Computed values

MoMnAl2 in No. 99; r2SCAN; mean spins within spheres (Mn) 0.49 μB
CaLa3Fe in No. 221; r2SCAN; mean spins within spheres (Fe) 1.48 μB